Calculated properties

LiCNS (P63mc) / DFT-LDA / unit cell volume (8 atoms) 152.1 Å³ / volume per atom 19.01 Å³
MgCoFeO4 (Imma) / r²SCAN / volume of the conventional unit cell 275.2 Å³ / number of formula units Z 4
Pb7 S5 Se2 (P-1, triclinic) / GGA-PBEsol (remark: doubtful: it relaxed to a cell whose proportions differ from the given one's by over 8%) / cell volume 370.4 Å³ / number of formula units Z 1
Ir2Bi2SeS (P21) / DFT-LDA / conventional cell volume (12 atoms) 237.7 Å³
Cr2AlC MAX phase (P63/mmc, hexagonal) / r2SCAN0 / unit cell volume (Z = 2) 102.4 Å³
Mn1 N3 Na1 Pa1 (C2/m, monoclinic) / r²SCAN / unit-cell volume 318.0 Å³ / number of atoms in the cell 24
Mo1 W3 (Immm, orthorhombic) / HSE / cell volume (8 atoms) 125.8 Å³ / volume per atom 15.72 Å³
Hf2 Pt3 (I4/mmm, tetragonal) / HSE / cell volume V 176.4 Å³ / number of formula units Z 2
InZrTaN4 (P41) / r²SCAN / unit cell volume 370.4 Å³ / number of atoms in the cell 28
Al1 Au3 (P-6m2, hexagonal) / HSE / conventional cell volume (4 atoms) 68.26 Å³
H6 Ni1 Pb1 (R-3m, rhombohedral) / WC / cell volume (hexagonal axes, Z = 3) 208.5 Å³ / volume per atom 8.686 Å³
Ag2 Ca3 (Immm, orthorhombic) / r²SCAN / volume of the unit cell (10 atoms) 291.7 Å³ / volume per atom 29.17 Å³
Br4 Cs2 Mg1 (I4/mmm, tetragonal) / r²SCAN / unit cell volume (14 atoms) 519.2 Å³
Cr5 La3 O14 Pb1 (P321, trigonal) / PBE+U / unit-cell volume 320.6 Å³ / number of formula units Z 1
orthorhombic Cr2B / HSE / volume of the conventional unit cell (48 atoms) 434.4 Å³
Co1 Mn1 O4 (Pmm2, orthorhombic) / r2SCAN+U+rVV10 / conventional cell volume 58.68 Å³ / number of formula units Z 1
In2 N3 Y1 (Immm, orthorhombic) / vdW-DF-C09 / volume of the unit cell (Z = 2) 161.1 Å³
Li1 Pt1 Sc2 (Fm-3m, cubic) / MACE-MPA-0 (machine-learned potential) / unit cell volume 290.4 Å³ / number of formula units Z 4 / volume per atom 18.15 Å³
N2 W1 Zr1 (Pnma, orthorhombic) / r²SCAN / unit-cell volume (16 atoms) 177.0 Å³
Au1 C2 Ga1 Mn6 (P4/mmm, tetragonal) / MACE-MPA-0 (machine-learned potential) / cell volume (10 atoms) 120.3 Å³
GeC (P-4m2) / GFN1-xTB (tight binding) / cell volume V (8 atoms) 105.7 Å³ / volume per atom 13.21 Å³
N1 Sc1 Zr3 (Pm-3m, cubic) / SOGGA11 / unit cell volume 95.18 Å³ / number of atoms in the cell 5
Mg1 O6 Sr2 W1 (P4/mcc, tetragonal) / r²SCAN / unit-cell volume (Z = 2) 251.4 Å³ / volume per atom 12.57 Å³
Fe1 Ni3 Pt1 (Cm, monoclinic) / GGA-PBEsol / volume of the conventional unit cell (Z = 2) 118.1 Å³
Ga2 Hg1 S4 (C2, monoclinic) / PET-MAD-S 1.6+D3(BJ) (machine-learned potential) / volume of the conventional unit cell 313.2 Å³ / number of atoms in the cell 14
K1 Pb1 Sb1 (P63mc, hexagonal) / PET-MAD-S 1.6+D3(BJ) (machine-learned potential) / cell volume V (6 atoms) 221.9 Å³
MgNi2B2 (I4/mmm) / MACE-MPA-0 (machine-learned potential) / cell volume V 98.49 Å³ / number of atoms in the cell 10
Ba2 Ni1 O6 Sb1 (R-3m, rhombohedral) / r²SCAN / unit cell volume (hexagonal axes) 842.4 Å³ / number of atoms in the cell 60
Bi3 O6 Y1 (C2, monoclinic) / r²SCAN / unit cell volume 1358 Å³ / number of formula units Z 8
Cu2TiSe2Te (Imm2) / HSE / unit cell volume 284.5 Å³ / number of formula units Z 2 / volume per atom 23.71 Å³
Cu1 Se3 Tl1 Zr1 (Cmcm, orthorhombic) / r²SCAN / unit cell volume (24 atoms) 578.9 Å³
Mg1 Pb1 S1 Se1 (Pmm2, orthorhombic) / PET-OMat-S (machine-learned potential) / unit cell volume (4 atoms) 106.7 Å³